Simulation summary

## Ti6TaSn [Amm2]
DFT-r2SCAN results
magnetic moment: 0.00 μ_B/atom

## GeLiP [P3m1, #156]
QSGW results
calculated energy gap: 1.15 eV